Computed values

At the PBEsol level, Mn4FeGa (C2/m) shows a net magnetic moment of 0.0 μB per atom.